Calculated properties

Task: estimate the r²SCAN result for cubic Ba₃Au₄Al₄ in I4̄3m.
Answer: L* 77, a* value -1, CIELAB b* 3 and CIELAB chroma 3

Task: estimate the r²SCAN result for Sc2AgGa in Fm-3m.
Answer: L* 74, a* value 0.00, CIELAB b* 5 and CIELAB chroma 5

Task: estimate the r²SCAN result for Ti4Nb4Mo3 in C2/m.
Answer: L* 80, a* value 2, CIELAB b* 2 and CIELAB chroma 3

Q: What does r²SCAN give for Ca2ZrIr4Ga3 in P-4m2?
A: The L* is 76, the a* value is 3, the CIELAB b* is 7 and the CIELAB chroma is 7.

Q: What does r2SCAN+rVV10 give for orthorhombic Yb₂Se₃ in Fddd?
A: The L* is 41, the CIELAB b* is -17 and the CIELAB chroma is 18.

Task: estimate the r2SCAN+rVV10 result for monoclinic Y₄SnAsSe₂ in P2/m.
Answer: L* 63, a* value 1, CIELAB b* -3 and CIELAB chroma 3

Q: What does r²SCAN give for orthorhombic LaIrSb in Pnma?
A: The L* is 69, the a* value is 2, the CIELAB b* is -5 and the CIELAB chroma is 6.

Task: estimate the r²SCAN result for HfPdIn5 in P4/mmm.
Answer: L* 82, a* value -1, CIELAB b* 0.00 and CIELAB chroma 1

Task: estimate the r²SCAN result for YRh4In3 in P4/mmm.
Answer: L* 77, a* value 2, CIELAB b* 2 and CIELAB chroma 3

Q: What does r²SCAN give for tetragonal BaMgAl in I4/mmm?
A: The L* is 80, the a* value is -1, the CIELAB b* is 1 and the CIELAB chroma is 1.

Q: What does r²SCAN give for monoclinic Ca₈Pt₂Sb in C2/m?
A: The L* is 74, the a* value is 4, the CIELAB b* is 12 and the CIELAB chroma is 13.

Task: estimate the r²SCAN result for MAX-phase Zr₂GaC.
Answer: L* 74, a* value 1, CIELAB b* 0.00 and CIELAB chroma 1

Q: What does r²SCAN give for tetragonal YPtSn₂ in P4/nmm?
A: The L* is 77, the a* value is 0.00, the CIELAB b* is 3 and the CIELAB chroma is 3.

Q: What does r²SCAN give for rhombohedral Er₄YAl₁₅ in R3̄m?
A: The L* is 83, the a* value is 1, the CIELAB b* is 0.00 and the CIELAB chroma is 1.

Task: estimate the r²SCAN result for hexagonal Hf₂Mo₃Si in P6₃/mmc.
Answer: L* 80, a* value 2, CIELAB b* -1 and CIELAB chroma 2

Task: estimate the r²SCAN result for CaGaGe in Pnma.
Answer: L* 77, a* value 0.00, CIELAB b* -3 and CIELAB chroma 3

Q: What does r2SCAN+rVV10 give for orthorhombic AuSbSe in Pmn2₁?
A: The L* is 76, the a* value is 1, the CIELAB b* is 3 and the CIELAB chroma is 3.

Q: What does r²SCAN give for cubic CrMnRhZn in F4̄3m?
A: The L* is 76, the a* value is 1, the CIELAB b* is 8 and the CIELAB chroma is 8.

Q: What does r²SCAN give for tetragonal SrIrPtAl₂ in P4/nmm?
A: The L* is 82, the a* value is 0.00, the CIELAB b* is 3 and the CIELAB chroma is 3.

Q: What does r²SCAN give for rhombohedral Ag₂BiSnSe₄ in R3m?
A: The L* is 78, the a* value is 2, the CIELAB b* is -3 and the CIELAB chroma is 3.

Task: estimate the r²SCAN result for monoclinic Sc₂ZrAu₆ in C2/m.
Answer: L* 75, a* value 1, CIELAB b* 2 and CIELAB chroma 2

Task: estimate the r²SCAN result for rhombohedral Sr₄InGa₂ in R3̄m.
Answer: L* 82, a* value 0.00, CIELAB b* -1 and CIELAB chroma 1

Task: estimate the r²SCAN result for orthorhombic La₂PtAuZn₄ in Amm2.
Answer: L* 79, a* value -3, CIELAB b* 3 and CIELAB chroma 4

Q: What does r²SCAN give for orthorhombic Rh₅Ir in Cmmm?
A: The L* is 92, the a* value is -1, the CIELAB b* is 3 and the CIELAB chroma is 3.

Q: What does r²SCAN give for orthorhombic Y₂PtGe₃ in Fmmm?
A: The L* is 77, the a* value is 0.00, the CIELAB b* is 3 and the CIELAB chroma is 3.

Task: estimate the r²SCAN result for CaIrSn in P-62m.
Answer: L* 81, a* value 1, CIELAB b* 7 and CIELAB chroma 7

Q: What does r²SCAN give for tetragonal Ta₄AlGe in P4/mcc?
A: The L* is 78, the a* value is -1, the CIELAB b* is 1 and the CIELAB chroma is 2.

Q: What does r²SCAN give for hexagonal Sc₃PdCu₂In₃ in P6̄2m?
A: The L* is 79, the a* value is -5, the CIELAB b* is 14 and the CIELAB chroma is 15.

Q: What does r²SCAN give for monoclinic Ti₃Ni₂Ir₂ in C2/m?
A: The L* is 81, the a* value is 0.00, the CIELAB b* is 0.00 and the CIELAB chroma is 0.00.

Task: estimate the r²SCAN result for MgIrGa5 in P4/mmm.
Answer: L* 84, a* value -3, CIELAB b* 4 and CIELAB chroma 5

Task: estimate the r²SCAN result for rhombohedral BaPt₆Al₁₂ in R3̄m.
Answer: L* 78, a* value 2, CIELAB b* 0.00 and CIELAB chroma 2

Q: What does r²SCAN give for BaNiIrP2 in I-4m2?
A: The L* is 62, the a* value is 7, the CIELAB b* is -2 and the CIELAB chroma is 7.